KInCl₃ (No. 146); LDA; conventional cell volume (hexagonal axes, 30 atoms) 864.1 Å³
Be₃Hg₅S₇Se (No. 156); PBEsol; volume of the unit cell 340.8 Å³; number of atoms in the cell 16
NbBGe₂ (No. 156); PET-OMat-S (machine-learned potential); volume of the conventional unit cell 69.80 Å³; number of formula units Z 1; volume per atom 17.45 Å³
ZrVMo (No. 74); r2SCAN; volume of the unit cell 208.4 Å³; number of formula units Z 4; volume per atom 17.37 Å³
lutetium pyrosilicate (Lu₂Si₂O₇) (No. 12); r2SCAN+D3(BJ)-ATM; cell volume 274.3 Å³; number of atoms in the cell 22
Sc₂V₂Ge₂N (No. 139); r2SCAN; unit cell volume 220.6 Å³; number of formula units Z 2
SrY₅Se₆ (No. 12); r2SCAN+rVV10; conventional cell volume (Z = 2) 586.8 Å³
Ni2AlAs (Pmc21); PBE; conventional cell volume (Z = 2) 108.6 Å³
WMoSe₄ (No. 164); GFN1-xTB (tight binding) (remark: doubtful: it relaxed to a cell whose proportions differ from the given one's by over 8%); unit cell volume 231.9 Å³; number of formula units Z 2
L12 VRh₃; PBEsol; unit-cell volume 52.95 Å³; number of atoms in the cell 4; volume per atom 13.24 Å³
YHf₂Ta₆N₁₀ (No. 6); PBEsol; cell volume V (Z = 1) 220.0 Å³
In₂ScAsS₃ (No. 8); LDA; unit cell volume (14 atoms) 372.4 Å³
Ba₂Co₂Ge₂N (No. 2); r2SCAN; unit cell volume 150.2 Å³; number of formula units Z 1; volume per atom 21.46 Å³
Ca₃Co₈Sb₄ (No. 225); PBE; conventional cell volume 2036 Å³; number of formula units Z 8
stannic oxide (SnO₂) (No. 70); r2SCAN; unit cell volume 328.1 Å³; number of atoms in the cell 24
LuScAl₂O₆ (No. 225); r2SCAN; conventional cell volume (40 atoms) 386.5 Å³